r²SCAN run on Mg2FeIrGe2 (space group Ibam) finished: formation energy per atom = -0.3 eV atom⁻¹
HSE06 run on W₄CaSr₃Ba₈O₂₄ (space group #2) finished: computed E_gap with SO coupling = 4.35 eV
HSE06 run on NpNa₂Cl₆ (space group #136) finished: computed lowest direct bandgap = 3.62 eV
HSE06 run on BiAs₃ (space group #25) finished: computed E_gap with SO coupling = 0.00 eV
HSE06+BSE run on TaYBa₂O₆ (space group #87) finished: E_b (lowest direct exciton) = 0.627 eV, n(589 nm) with excitonic effects = 2.194
r²SCAN run on Ga₂ZnPt₂Y (space group #164) finished: PDOS(E_F) of yttrium 4d orbitals per eV per atom of Y = 0.58, PDOS(E_F) of platinum 5d orbitals per eV per atom of Pt = 0.24, PDOS(E_F) of zinc 3d orbitals per eV per atom of Zn = 0.013, PDOS(E_F) of gallium 4s orbitals per eV per atom of Ga = 0.054, PDOS(E_F) of gallium 4p orbitals per eV per atom of Ga = 0.44
r²SCAN run on Ga₂PdRh₄Fe (space group #123) finished: 400–700 nm absorption cross section per volume of a sphere in water in the small-particle limit = 11 μm²/μm³, 700–1350 nm absorption cross section per volume of a sphere in water in the small-particle limit = 3.4 μm²/μm³
r²SCAN run on MgIrAl2 (space group Cmcm) finished: density of states at the Fermi energy = 0.36 per eV per atom
r2SCAN+rVV10 run on C₉H₇NOS₂ (space group #14) finished: cell volume per atom = 11 Å³/atom
r²SCAN run on SrAsF₅ (space group #57) finished: vibrational free energy at 50 K = 44 meV/atom, vibrational free energy at 100 K = 41 meV/atom, vibrational free energy at 200 K = 26 meV/atom, vibrational free energy at 298 K = 1 meV/atom, vibrational free energy at 600 K = -115 meV/atom, vibrational free energy at 1000 K = -327 meV/atom
r²SCAN run on LaEr3S6 (space group P21/m), at 600 K finished: Λ_median of heat-carrying phonons = 19 nm, median group velocity of heat-carrying phonons = 2.2 km s⁻¹, median relaxation time of heat-carrying phonons = 8.7 ps
PBEsol run on CaO2 (space group Immm), at 10 GPa finished: lowest zone-centre optic mode frequency (negative when imaginary) = 256.4 cm^-1
r2SCAN and r2SCAN+rVV10 run on Sn₃SrCs₄Se₉ (space group #146) finished: max. EO coefficient r_ij = 7.38 pm/V, max. electro-optic FOM (n³r) = 80.3 pm/V, maximum electro-optic figure of merit n³r/ε (ε along the field) = 8.93 pm/V
r²SCAN run on Mg4Ir7Sb6 (space group Im-3m), 193Ir Mössbauer spectrum finished: average isomer shift relative to Ir metal = -1.28 mm/s
PBEsol run on Y₂BaO₂ (space group #139), (100) facet, slab thickness = 7.9 Å finished: surface energy σ = 0.8 J/m²
vdW-DF-cx run on Ga₈AuCuAg₂ (space group #139) finished: D(E) averaged from about 0.4 eV below to about 0.4 eV above E_F = 0.308 states/eV per atom
r2SCAN+rVV10 run on C₁₆H₂₆N₂S₂ (space group #2) finished: formation energy per atom = -0.1 eV atom⁻¹
r2SCAN+U+rVV10 run on TlMnIBr2 (space group P21/m) finished: shortest Mn–Br bond length = 2.47 Å, shortest Mn–I bond length = 2.70 Å, shortest Tl–Br bond length = 3.38 Å
Boltzmann equation in r2SCAN run on CoMgBaN₂ (space group #12) finished: wave-like tunneling fraction of the lattice thermal conductivity at 300 K calculated with r2SCAN = 2.96 %, mean relative phonon linewidth at 300 K (r2SCAN) = 2.4 %
HSE06 + SOC run on Hg₀.₀₆₂₅Mg₀.₉₃₇₅S/Ge heterojunction, coherently strained to (110)-oriented Ge (remark: this method failed a lab check: barrier for electrons) finished: ΔE_c (second layer relative to the first layer) = -0.162 eV
r²SCAN run on Pd₆Sc₅Y (space group #65) finished: n(Y 4d) per atom summed over filled states = 2.1, occupied Y 4d band center relative to the Fermi level = -2.67 eV, n(Sc 3d) per atom summed over filled states = 1.7, occupied Sc 3d band center relative to the Fermi level = -2.40 eV, n(Pd 4d) per atom summed over filled states = 9.3, occupied Pd 4d band center relative to the Fermi level = -3.65 eV
r2SCAN+rVV10 run on Ge(111)/GaGeTe(0001) stack finished: work per unit area to separate the interface into two free surfaces = 0.683 J/m², shortest nearest-neighbor distance across the interface = 3.45 Å, interfacial dipole energy = 0.342 eV
r²SCAN run on Nb5Pd4P4 (space group I4/m), (100) surface, ending in P over Nb and NbPd finished: P surface-atom displacement along the outward normal, referenced to the slab center = -0.07 Å
r2SCAN+rVV10 run on ZrAg₄Se₄ (space group #121) finished: effective hole mass parallel to the ab plane = 1.1 mₑ, effective hole mass along the crystallographic c axis = 9.0 mₑ